ThRhSb (F-43m, cubic) | r2SCAN+rVV10 and r2SCAN | dimensionless Fröhlich coupling strength for electrons 0.275 | electron polaron stabilization energy 5.1 meV | electron polaron mass 0.38 m_0 | Fröhlich coupling constant α for holes 0.268 | hole polaron stabilization energy 5.0 meV | hole-polaron mass m_pol 0.37 m_0
Ba2SrAl2As4 (C2/m) | r2SCAN+rVV10 and r2SCAN | dimensionless Fröhlich coupling strength for electrons 0.848 | electron polaron stabilization energy 19 meV | electron polaron mass 0.37 m_0 | Fröhlich coupling constant α for holes 1.09 | hole polaron stabilization energy 25 meV | hole-polaron mass m_pol 0.74 m_0
Sc2(SeO3)3·3H2O (R3c, rhombohedral) | r²SCAN | dimensionless Fröhlich coupling strength for electrons 9.60 | mean energy of the longitudinal polar phonons 66 meV
SrMg2WN4 (Pmn21) | r²SCAN | dimensionless Fröhlich coupling strength for electrons 1.66 | electron polaron stabilization energy 111 meV | electron polaron mass 1.3 m_0 | Fröhlich coupling constant α for holes 2.34 | hole polaron stabilization energy 156 meV | mean energy of the longitudinal polar phonons 65 meV
thortveitite (Sc2Si2O7) (C2/m, monoclinic) | r²SCAN | dimensionless Fröhlich coupling strength for electrons 3.70 | electron polaron stabilization energy 336 meV | electron polaron mass 4.9 m_0 | Fröhlich coupling constant α for holes 5.46 | hole polaron stabilization energy 512 meV | mean energy of the longitudinal polar phonons 86 meV
MgP2 (Pna21, orthorhombic) | r²SCAN | dimensionless Fröhlich coupling strength for electrons 0.464 | electron polaron stabilization energy 19 meV | electron polaron mass 0.70 m_0 | Fröhlich coupling constant α for holes 0.533 | hole polaron stabilization energy 22 meV | hole-polaron mass m_pol 0.98 m_0
InSe3 (P1) | r2SCAN+rVV10 and r2SCAN | dimensionless Fröhlich coupling strength for electrons 1.28 | electron polaron stabilization energy 19 meV | electron polaron mass 0.75 m_0 | Fröhlich coupling constant α for holes 1.80 | hole polaron stabilization energy 28 meV | hole-polaron mass m_pol 2.1 m_0
K2BeF4 (Pnma) | r²SCAN | dimensionless Fröhlich coupling strength for electrons 5.62 | Fröhlich coupling constant α for holes 20.7 | mean energy of the longitudinal polar phonons 37 meV
ordered Ga0.5Al0.5N (Pmc21, orthorhombic) | r²SCAN | dimensionless Fröhlich coupling strength for electrons 0.591 | electron polaron stabilization energy 60 meV | electron polaron mass 0.29 m_0 | Fröhlich coupling constant α for holes 1.60 | hole polaron stabilization energy 164 meV | hole-polaron mass m_pol 2.6 m_0
KAsF6 (R-3, rhombohedral) | r²SCAN | dimensionless Fröhlich coupling strength for electrons 6.50 | Fröhlich coupling constant α for holes 20.7 | mean energy of the longitudinal polar phonons 33 meV
Ca4AsNSe (I4mm, tetragonal) | r²SCAN | dimensionless Fröhlich coupling strength for electrons 1.49 | electron polaron stabilization energy 51 meV | electron polaron mass 0.54 m_0 | Fröhlich coupling constant α for holes 1.75 | hole polaron stabilization energy 60 meV | hole-polaron mass m_pol 0.86 m_0
Mg2SnSiN4 (I-42m) | r²SCAN | dimensionless Fröhlich coupling strength for electrons 0.574 | electron polaron stabilization energy 52 meV | electron polaron mass 0.29 m_0 | Fröhlich coupling constant α for holes 1.63 | hole polaron stabilization energy 149 meV | hole-polaron mass m_pol 2.5 m_0